* Mg$_{2}$HgZnTe$_{4}$ (space group P$\bar{4}$m2): optB88-vdW volume of the unit cell 265.0 Å³, number of formula units Z 1
* GaInO$_{3}$ (space group R$\bar{3}$c): PBE volume of the unit cell (hexagonal axes, 30 atoms) 336.1 Å³
* S (space group Cmcm): PET-OMat-S+D3(BJ) (machine-learned potential) (remark: doubtful: it relaxed to a cell whose proportions differ from the given one's by over 8%) volume of the unit cell 180.6 Å³, number of atoms in the cell 8
* Na$_{3}$GdCl$_{6}$ (space group R$\bar{3}$): PBE volume of the unit cell (hexagonal axes, Z = 3) 840.6 Å³
* ordered CaSn$_{0.5}$Si$_{0.5}$Te$_{3}$ (space group P$\bar{1}$): r²SCAN volume of the unit cell 2775 Å³, number of atoms in the cell 80
* Cs5GdS4 (space group Pmmn): PBE volume of the unit cell 920.8 Å³, number of formula units Z 2, volume per atom 46.04 Å³
* HgGaCl$_{4}$ (space group P$\bar{1}$): HSE06+D3 volume of the unit cell (12 atoms) 352.8 Å³, volume per atom 29.40 Å³
* PdAl2O4 (space group P21/c): r²SCAN+rVV10 volume of the unit cell (70 atoms) 680.4 Å³